Calculated properties

| Compound | Space group | Functional | Mean local plus induced spin moment per Fe atom [Bohr magnetons] |
|---|---|---|---|
| FeIn2Te3Se | P1 | r2SCAN+rVV10 | 4 |